DFT results

With DFT-HSE06, we obtain for As1 In6 N2 P2 Sb1 (P1) a volume of 23.4 Å³/atom. With DFT-r2SCAN, we obtain for ordered Pd2Sb0.5As0.5 (Cmc21) a formation energy of -0.39 eV/atom. Calculations on a bismuth vacancy in ordered Bi2Se1.5S1.5 (Pmc21) (at (0, 0.09, 0) on Wyckoff site 2a, growth optimized to form this defect) with r²SCAN+rVV10 with HSE06 band edges yield a formation energy with Fermi level in mid gap of 1.08 eV. With optB86b-vdW, we obtain for a sheet of CoSe (two layers, turned 180°, Se over Se) a work function of 4.53 eV. Calculations on Bi1 Ca1 O3 (R3) with DFT-r2SCAN yield an electronic permittivity of 4.71, an ionic permittivity of 13.4, a refractive index of 2.17, a birefringence of 0.013, a reflectance below the gap of 0.136 and an electronic polarisability of 9.78 Å³ per formula unit. Calculations on Lu1 O13 Pb4 Sb3 (R3m) with DFT-r2SCAN yield a field gradient Vzz (Lu) of 8.13 ×10²¹ V/m², a field gradient's asymmetry (Lu) of 0.00, a quadrupole coupling size (Lu) of 686 MHz, a highest NQR line (Lu) of 147 MHz, a field gradient Vzz (Sb) of -13.2 ×10²¹ V/m² and a field gradient's asymmetry (Sb) of 0.00. Calculations on TaFe9Al2 (P4/mmm) with DFT-r2SCAN yield a states at Fermi level with spin-orbit coupling of 0.39 per eV per atom and a cohesive energy with spin-orbit coupling of 4.76 eV/atom. Calculations on Al1 Cr1 F6 (R-3) with HLE16 yield a hole mass (harmonic mean over directions) of 5.340 m_e, a largest spin moment on one atom of 3.120 μB, a magnetocrystalline anisotropy (positive for an easy axis) of -0.001 meV/atom, a magnetocrystalline anisotropy per volume (positive for an easy axis) of -0.016 MJ/m³ and an orbital moment of the most magnetic element of -0.039 μB. Calculations on interstitial O in cubic BaSnO3 (Pm-3m) (in the growth that favours it most) with r²SCAN with HSE06 band edges yield a formation energy with Fermi level in mid gap of 3.05 eV. Calculations on Hg1 Pb1 S2 (P21/m) with DFT-HSE06 yield a theoretical smallest direct gap of 1.453 eV and a hole mass (harmonic mean over directions) of 0.752 m_e. Calculations on O8 P2 Pb1 Ru1 (C2/m) with DFT-r2SCAN yield a net magnetic moment of 0.00 μB/atom. Calculations on Au5 Ba6 P1 (Immm) with DFT-r2SCAN yield an interband ε2 (0.5 eV) of 56, an interband ε2 (0.75 eV) of 24, an interband ε2 (1 eV) of 12, an interband ε2 (1.25 eV) of 9.3, an interband ε2 (1.5 eV) of 8.4 and an interband ε2 (2 eV) of 8.7. With DFT-r2SCAN, we obtain for Ag1 Pt1 Sc2 (P4/mmm) an elastic constant (C11) of 160 GPa, an elastic constant (C12) of 93.0 GPa, an elastic constant (C13) of 93.2 GPa, an elastic constant (C33) of 136 GPa, an elastic constant (C44) of 46.8 GPa and an elastic constant (C66) of 44.6 GPa. Calculations on vanadium-site gold in Se1 V1 (Cmcm) (site fraction 1/16) with DFT-r2SCAN yield a lattice constant a of 3.859 Å, a lattice constant b of 6.400 Å, a lattice constant c of 6.041 Å, a mean distance from the doped site to its 6 nearest neighbours of 2.743 Å and a change in volume per atom of 1.067 %. With DFT (LDA), we obtain for ordered Si0.5Ge0.5 (Cm) (under an applied pressure of 3 GPa) a lowest optical phonon at the zone centre (negative if imaginary) of 91.07 cm⁻¹. With DFT-r2SCAN, we obtain for C2 La1 Tc2 (Fddd) a formation energy of -0.23 eV/atom.